First-principles data

ZnCo2SbO6 [P1], 121Sb Mössbauer spectroscopy by r2SCAN meta-GGA -> isomer shift against InSb (Sb) 7.15 mm/s, quadrupole coupling (Sb) -2.39 mm/s, field gradient Vzz (Sb) 5.44 ×10²¹ V/m², field gradient's asymmetry (Sb) 0.34
Pd3SbAs [C2/m], 121Sb Mössbauer spectroscopy by r2SCAN meta-GGA -> isomer shift against InSb (Sb) -1.12 mm/s, quadrupole coupling (Sb) 3.16 mm/s, field gradient Vzz (Sb) -7.21 ×10²¹ V/m², field gradient's asymmetry (Sb) 0.64
Ag4Ni3Sb2O10 [C2/m], 121Sb Mössbauer spectroscopy by r2SCAN meta-GGA -> isomer shift against InSb (Sb) 6.94 mm/s, quadrupole coupling (Sb) -2.85 mm/s, field gradient Vzz (Sb) 6.50 ×10²¹ V/m², field gradient's asymmetry (Sb) 0.14
Y6AuSb2 [P-62m], 121Sb Mössbauer spectroscopy by r2SCAN+rVV10 -> isomer shift against InSb (Sb) 1.76 mm/s, quadrupole coupling (Sb) 0.72 mm/s, field gradient Vzz (Sb) -1.65 ×10²¹ V/m², field gradient's asymmetry (Sb) 0.00